When orthorhombic ordered Cs0.25K0.75Cl (space group Cmmm, No. 65) ((010) biaxial strain, ε = +1.5%) is calculated with DFT (r2SCAN), the energy difference ΔE with respect to the unstrained lattice is 2.047 meV/atom and the average in-plane normal stress (+ tensile, − compressive) is 0.608 GPa.
When Ni3N (space group P6322) (+1% biaxial strain in the (10-10) plane) is calculated with SevenNet-l3i5 (machine-learned potential), the energy difference ΔE with respect to the unstrained lattice is 0.883 meV/atom and the average in-plane normal stress (+ tensile, − compressive) is 1.423 GPa.
When orthorhombic CoFe3 (space group Immm, No. 71) ((010) biaxial strain, ε = +1.5%) is calculated with MACE-MPA-0 (machine-learned potential), the energy difference ΔE with respect to the unstrained lattice is 6.544 meV/atom and the average in-plane normal stress (+ tensile, − compressive) is 5.753 GPa.
We ran DFT (r2SCAN) on Ba3Mg6Pt3Ag2Au (space group Fmm2) (-3% biaxial strain in the (010) plane) and found that its energy difference ΔE with respect to the unstrained lattice is 12.26 meV/atom and its average in-plane normal stress (+ tensile, − compressive) is -2.714 GPa.
We ran optPBE-vdW on lithium niobate-type MgO3Ti ((10-10) biaxial strain, ε = +2%) and found that its energy difference ΔE with respect to the unstrained lattice is 6.749 meV/atom and its average in-plane normal stress (+ tensile, − compressive) is 5.256 GPa.
We ran MS-B86bl on LiTiRhPb (space group F-43m) (+0.5% uniaxial strain along [001]) and found that its energy difference ΔE with respect to the unstrained lattice is 0.111 meV/atom and its uniaxial stress (tension positive) is 0.578 GPa.
We ran DFT (r2SCAN) on tetragonal CsH2NaPd (space group I4mm, No. 107) (under biaxial strain of +1.5% in the (001) plane, other dimensions fixed) and found that its energy difference ΔE with respect to the unstrained lattice is 1.251 meV/atom and its average in-plane normal stress (+ tensile, − compressive) is 0.577 GPa.
We ran DFT (r2SCAN) on orthorhombic F2HNa3 (space group Immm, No. 71) (uniaxial strain ∥ [001]: +0.8%) and found that its energy difference ΔE with respect to the unstrained lattice is 0.171 meV/atom and its uniaxial stress (tension positive) is 0.546 GPa.